GGA-PBEsol predicts that the neutral Cd$_{\mathrm{Te}}$ defect (next to 1 Cd and 3 Pb) in PbCd$_{2}$Te$_{3}$ (space group Pmn2$_{1}$) (24-atom simulation cell) has a mean outward shift of the defect site's first shell of neighbours of 0.276 Å and a largest shift of a host atom of 0.664 Å. r²SCAN predicts that a neutral Al vacancy (next to 6 Al and 6 Cr) in TiCrAlC (space group P-6m2) (32-atom cell) has a mean outward shift of the defect site's first shell of neighbours of 0.027 Å and a largest shift of a host atom of 0.056 Å.